First-principles data

According to r2SCAN, FeGa3Hf4 in Pmm2 has an energy above hull of 92 meV/atom, a cohesive energy of 5.25 eV/atom, a states at Fermi level of 0.61 per eV per atom, an unenhanced Sommerfeld coefficient of 11.60 mJ/(mol K²), a density of 11.26 g/cm³ and a formation energy with spin-orbit coupling of -0.427 eV/atom.

As measured, unstrained NbB2 (P6/mmm) has a Sommerfeld coefficient of 2.331 mJ/(mol K²). At the PBEsol+DMFT level, hexagonal niobium diboride (NbB2) (biaxially strained by +3.6% in the (10-10) plane) shows an electronic heat capacity coefficient γ of 2.919 mJ/(mol K²).

According to r2SCAN, In9Pt4Sc11 in Cmmm has an energy above hull of 0.0 meV/atom, a cohesive energy of 4.56 eV/atom, a states at Fermi level of 0.40 per eV per atom, an unenhanced Sommerfeld coefficient of 22.8 mJ/(mol K²), a density of 7.62 g/cm³ and a formation energy with spin-orbit coupling of -0.866 eV/atom.

According to r2SCAN, Fe2CoB2 in P4/mbm has an energy above hull of 27 meV/atom, a cohesive energy of 5.52 eV/atom, a states at Fermi level of 0.51 per eV per atom, an unenhanced Sommerfeld coefficient of 6.05 mJ/(mol K²) and a density of 7.36 g/cm³.

According to r2SCAN, Ag3InLa3Mg2 in Amm2 has an energy above hull of 9 meV/atom, a cohesive energy of 3.27 eV/atom, a states at Fermi level of 0.90 per eV per atom, an unenhanced Sommerfeld coefficient of 18.99 mJ/(mol K²) and a density of 6.40 g/cm³.

At the PBEsol+DMFT level, AlMg2Ni in P63/mmc shows an electronic heat capacity coefficient γ of 3.468 mJ/(mol K²).

According to PBEsol+DMFT, CuIn3Ni in P3m1 (using the PdNiIn3 cell parameters) has an electronic heat capacity coefficient γ of 3.615 mJ/(mol K²).

According to r2SCAN, Hf5BN4 in I4/m has an energy above hull of 0.0 meV/atom, a cohesive energy of 7.43 eV/atom, a states at Fermi level of 0.23 per eV per atom, an unenhanced Sommerfeld coefficient of 5.4 mJ/(mol K²), a density of 13.23 g/cm³ and a formation energy with spin-orbit coupling of -1.713 eV/atom.

At the r2SCAN level, Ba3Nb2O9Zr in P-3m1 shows an isochoric heat capacity (50 K) of 57 J/(mol K), an isochoric heat capacity (100 K) of 144 J/(mol K), an isochoric heat capacity (200 K) of 256 J/(mol K), an isochoric heat capacity (298 K) of 309 J/(mol K), an isochoric heat capacity (600 K) of 356 J/(mol K) and an isochoric heat capacity (1000 K) of 368 J/(mol K).

At the PBEsol+DMFT level, IrNi2Si4 in R-3m shows an electronic heat capacity coefficient γ of 4.900 mJ/(mol K²).

According to r2SCAN, AlAu3Ba2Sn4 in P-4m2 has an energy above hull of 42 meV/atom, a cohesive energy of 3.69 eV/atom, a states at Fermi level of 0.37 per eV per atom, an unenhanced Sommerfeld coefficient of 8.6 mJ/(mol K²), a density of 8.66 g/cm³ and a formation energy with spin-orbit coupling of -0.605 eV/atom.

According to PBEsol+DMFT, Cr2Ru5Ir in I4/mmm (remark: not the ground state) has an electronic heat capacity coefficient γ of 26.576 mJ/(mol K²).

At the r2SCAN level, AuGeSr in P-6m2 shows an energy above hull of 5 meV/atom, a cohesive energy of 3.78 eV/atom, a states at Fermi level of 0.48 per eV per atom, an unenhanced Sommerfeld coefficient of 3.36 mJ/(mol K²), a density of 7.82 g/cm³ and a formation energy with spin-orbit coupling of -0.764 eV/atom.

At the r2SCAN level, NiYZn4 in P-6m2 shows an energy above hull of 6 meV/atom, a cohesive energy of 2.82 eV/atom, a states at Fermi level of 0.51 per eV per atom, an unenhanced Sommerfeld coefficient of 7.26 mJ/(mol K²) and a density of 7.19 g/cm³.

At the r2SCAN level, AgCa2Pd3 in R-3m shows an energy above hull of 0.0 meV/atom, a cohesive energy of 3.84 eV/atom, a states at Fermi level of 0.36 per eV per atom, an unenhanced Sommerfeld coefficient of 5.16 mJ/(mol K²) and a density of 7.22 g/cm³.

At the PET-MAD, harmonic, at constant volume, on a structure that the potential relaxed and DFT didn't level, Al2BGaN4 in P21 shows a harmonic heat capacity at 298 K by a learned potential of 114.4 J/(mol K).